Computed values

We ran PET-OMAD-S (machine-learned potential) on InAl2P2N (P3m1) and found that its bulk modulus B$_{0}$ is 93 GPa.
We ran r2SCAN meta-GGA on GaPt$_{9}$Mg$_{2}$ (P4/mmm) and found that its electric field gradient V$_{zz}$ at Mg is 0.06 ×10²¹ V/m², its Mg quadrupolar asymmetry parameter η$_{Q}$ is 0.00, its magnitude of the Mg quadrupole coupling constant is 0.294 MHz, its highest Mg NQR frequency is 0.088 MHz, its electric field gradient V$_{zz}$ at Ga is -0.24 ×10²¹ V/m² and its Ga quadrupolar asymmetry parameter η$_{Q}$ is 0.00.